Computed values

r²SCAN with HSE06 band edges gives Sc_Te in orthorhombic Sc(TeO3)F in No. 52 (in the growth that favours it most) a defect formation energy at the valence band maximum (q = +1) of 1.18 eV, a defect formation energy at the valence band maximum (q = 0) of 2.32 eV and a defect formation energy at the valence band maximum (q = -1) of 3.92 eV. r²SCAN+rVV10 with HSE06 band edges predicts that v_Mg in cubic ordered Mg0.25Hg0.75Te in No. 215 (in the growth that favours it most) (remark: further charges may be stable) has a defect formation energy at the valence band maximum (q = +4) of 1.48 eV, a defect formation energy at the valence band maximum (q = +3) of 1.30 eV, a defect formation energy at the valence band maximum (q = +2) of 1.10 eV, a defect formation energy at the valence band maximum (q = 0) of 1.31 eV and a defect formation energy at the valence band maximum (q = -2) of 1.86 eV. r²SCAN+rVV10 with HSE06 band edges predicts that Ag_Cd in sphalerite-type CdTe (in the growth that favours it most) has a defect formation energy at the valence band maximum (q = 0) of 0.89 eV and a defect formation energy at the valence band maximum (q = -1) of 1.07 eV. r²SCAN with HSE06 band edges gives V on Mg's site in Ca4MgSi2N6 in Fddd (in the growth that favours it most) a defect formation energy at the valence band maximum (q = +2) of -1.55 eV, a defect formation energy at the valence band maximum (q = 0) of 1.46 eV, a defect formation energy at the valence band maximum (q = -1) of 4.36 eV and a defect formation energy at the valence band maximum (q = -2) of 8.35 eV. r²SCAN with HSE06 band edges gives interstitial Ta in GeTa2O6 in Cc (in the growth that favours it most) (remark: further charges may be stable) a defect formation energy at the valence band maximum (q = +5) of -4.65 eV and a defect formation energy at the valence band maximum (q = +1) of 4.25 eV. r²SCAN+rVV10 with HSE06 band edges predicts that H_i in alpha-ZrI2 (in the growth that favours it most) has a defect formation energy at the valence band maximum (q = 0) of 0.56 eV. r²SCAN with HSE06 band edges gives S_Te in rhombohedral Cu3VTe3S in No. 160 (in the growth that favours it most) a defect formation energy at the valence band maximum (q = 0) of 0.14 eV. r²SCAN+rVV10 with HSE06 band edges predicts that In on Cd's site in Cd4Te3Se in P-43m (in the growth that favours it most) has a defect formation energy at the valence band maximum (q = +1) of -0.85 eV, a defect formation energy at the valence band maximum (q = 0) of 0.58 eV and a defect formation energy at the valence band maximum (q = -1) of 2.71 eV. r²SCAN with HSE06 band edges predicts that Ga_Si in monoclinic Ir3Si5 in No. 14 (site 4e at 0.45 0.22 0.31, in the growth that favours it most) has a defect formation energy at the valence band maximum (q = 0) of 0.57 eV and a defect formation energy at the valence band maximum (q = -1) of 0.59 eV. r²SCAN with HSE06 band edges predicts that Cu_i in sulvanite-type Cu3TaS4 (in the growth that favours it most) (remark: further charges may be stable) has a defect formation energy at the valence band maximum (q = +1) of -0.39 eV and a defect formation energy at the valence band maximum (q = 0) of 1.74 eV. r²SCAN+rVV10 with HSE06 band edges predicts that v_Se in hexagonal WMoSe2S2 in No. 187 (in the growth that favours it most) has a defect formation energy at the valence band maximum (q = 0) of 1.69 eV, a defect formation energy at the valence band maximum (q = -1) of 2.93 eV and a defect formation energy at the valence band maximum (q = -2) of 4.81 eV. r²SCAN with HSE06 band edges predicts that v_Ca in orthorhombic ordered Ba0.5Ca0.5O in No. 62 (in the growth that favours it most) (remark: further charges may be stable) has a defect formation energy at the valence band maximum (q = +1) of 2.75 eV, a defect formation energy at the valence band maximum (q = 0) of 3.00 eV, a defect formation energy at the valence band maximum (q = -1) of 3.25 eV and a defect formation energy at the valence band maximum (q = -2) of 4.40 eV. r²SCAN with HSE06 band edges predicts that Si_B in tetragonal CaB2C2 in No. 140 (in the growth that favours it most) has a defect formation energy at the valence band maximum (q = +1) of 0.76 eV and a defect formation energy at the valence band maximum (q = 0) of 1.73 eV. r²SCAN+rVV10 with HSE06 band edges predicts that La on Ba's site in BaAg2SnSeS3 in P1 (in the growth that favours it most) (remark: further charges may be stable) has a defect formation energy at the valence band maximum (q = +1) of 0.68 eV and a defect formation energy at the valence band maximum (q = -1) of 2.29 eV. r²SCAN+rVV10 with HSE06 band edges gives N on As's site in Ba2GeAs2 in P21/c (site 4e at 0.24 0.6 0.66, in the growth that favours it most) a defect formation energy at the valence band maximum (q = +1) of 2.52 eV, a defect formation energy at the valence band maximum (q = 0) of 1.52 eV, a defect formation energy at the valence band maximum (q = -1) of 2.61 eV and a defect formation energy at the valence band maximum (q = -2) of 3.53 eV. r²SCAN+rVV10 with HSE06 band edges predicts that S vacancy in In2Se2S in C2/m (in the growth that favours it most) (remark: further charges may be stable; The perfect crystal gains by a distortion that a defect or a carrier set off in another calculation, so it is probably unstable at 0 K, and these numbers are for the undistorted form) has a defect formation energy at the valence band maximum (q = +2) of -0.89 eV and a defect formation energy at the valence band maximum (q = 0) of 1.03 eV.